[r2SCAN+rVV10] tetragonal Ba1 O10 (P4/mmm, No. 123): average Bader volume of Ba = 25.3 Å³, average Bader volume of O = 14.7 Å³
[r2SCAN meta-GGA] orthorhombic Na3 Pa1 S4 (Cmmm, No. 65): average Bader volume of Na = 9.3 Å³, average Bader volume of Pa = 18.9 Å³, average Bader volume of S = 34.1 Å³
[r2SCAN meta-GGA] MnFe2GaN (C2/m): average Bader volume of Mn = 10.7 Å³, average Bader volume of Fe = 11.1 Å³, average Bader volume of Ga = 15.9 Å³, average Bader volume of N = 8.8 Å³
[r2SCAN meta-GGA] hexagonal In1 Mg2 Rh1 (P6_3/mmc, No. 194): average Bader volume of Mg = 7.1 Å³, average Bader volume of Rh = 36.5 Å³, average Bader volume of In = 26.2 Å³
[r2SCAN+rVV10] monoclinic C8H12N2O2 (P2_1/c, No. 14): average Bader volume of C = 8.8 Å³, average Bader volume of H = 5.8 Å³, average Bader volume of O = 15.2 Å³, average Bader volume of N = 8.7 Å³
[r2SCAN+rVV10] triclinic C16H26B2N2O8 (P1, No. 1): average Bader volume of C = 9.0 Å³, average Bader volume of H = 4.9 Å³, average Bader volume of B = 2.1 Å³, average Bader volume of O = 18.2 Å³, average Bader volume of N = 10.5 Å³
[r2SCAN meta-GGA] tetragonal Ba1 Pd1 Si3 (I4mm, No. 107): average Bader volume of Ba = 23.4 Å³, average Bader volume of Pd = 21.4 Å³, average Bader volume of Si = 18.3 Å³
[r2SCAN meta-GGA] monoclinic La1 Na2 S4 Y1 (P2/m, No. 10): average Bader volume of Na = 9.6 Å³, average Bader volume of La = 20.7 Å³, average Bader volume of Y = 14.7 Å³, average Bader volume of S = 34.6 Å³
[r2SCAN meta-GGA] orthorhombic Ga1 Mn1 V2 (Immm, No. 71): average Bader volume of V = 12.2 Å³, average Bader volume of Mn = 14.1 Å³, average Bader volume of Ga = 16.5 Å³
[r2SCAN+rVV10] pyrite-type MnTe2 (Pa-3, No. 205): average Bader volume of Mn = 14.0 Å³, average Bader volume of Te = 34.0 Å³
[r2SCAN meta-GGA] orthorhombic Co3 Ti1 Zn2 (Cmmm, No. 65): average Bader volume of Ti = 9.2 Å³, average Bader volume of Co = 13.3 Å³, average Bader volume of Zn = 11.9 Å³
[r2SCAN meta-GGA] orthorhombic Hf6 In1 Zr1 (Amm2, No. 38): average Bader volume of Hf = 21.8 Å³, average Bader volume of Zr = 19.7 Å³, average Bader volume of In = 27.5 Å³
[r2SCAN+rVV10] NbOF3 (P-1): average Bader volume of Nb = 9.1 Å³, average Bader volume of O = 16.3 Å³, average Bader volume of F = 15.4 Å³
[r2SCAN+rVV10] rhombohedral Ge1 I2 Tm2 (R-3m, No. 166): average Bader volume of Tm = 16.4 Å³, average Bader volume of Ge = 33.0 Å³, average Bader volume of I = 44.8 Å³
[r2SCAN meta-GGA] rhombohedral C4 Ca3 O12 Pb1 (R32, No. 155): average Bader volume of Ca = 12.1 Å³, average Bader volume of Pb = 22.1 Å³, average Bader volume of C = 3.3 Å³, average Bader volume of O = 15.9 Å³
[r2SCAN meta-GGA] La3Ni3Si2 (Pnma): average Bader volume of La = 23.4 Å³, average Bader volume of Ni = 18.2 Å³, average Bader volume of Si = 18.7 Å³
[r2SCAN meta-GGA] tetragonal C2 Nb1 Ti1 (P4/mmm, No. 123): average Bader volume of Ti = 8.0 Å³, average Bader volume of Nb = 10.5 Å³, average Bader volume of C = 12.2 Å³
[r2SCAN+U] Mg2CoO4 (Fd-3m): average Bader volume of Mg = 4.5 Å³, average Bader volume of Co = 8.7 Å³, average Bader volume of O = 13.6 Å³
[r2SCAN+rVV10] monoclinic Bi3 In8 (C2/m, No. 12): average Bader volume of In = 26.2 Å³, average Bader volume of Bi = 32.2 Å³
[r2SCAN meta-GGA] monoclinic Ir1 Sn1 Ti1 (Cm, No. 8): average Bader volume of Ti = 10.8 Å³, average Bader volume of Ir = 25.2 Å³, average Bader volume of Sn = 20.3 Å³
[r2SCAN meta-GGA] monoclinic Al1 Cu2 Sc8 (C2/m, No. 12): average Bader volume of Sc = 17.6 Å³, average Bader volume of Cu = 25.2 Å³, average Bader volume of Al = 34.5 Å³
[r2SCAN meta-GGA] Sc4FeTe (C2/c): average Bader volume of Sc = 16.1 Å³, average Bader volume of Fe = 28.6 Å³, average Bader volume of Te = 39.1 Å³
[r2SCAN meta-GGA] tetragonal Fe1 Ni2 Rh1 (I4/mmm, No. 139): average Bader volume of Fe = 10.1 Å³, average Bader volume of Ni = 11.1 Å³, average Bader volume of Rh = 15.1 Å³
[r2SCAN+U] BaTi8O16 (I-4): average Bader volume of Ba = 26.6 Å³, average Bader volume of Ti = 7.1 Å³, average Bader volume of O = 13.6 Å³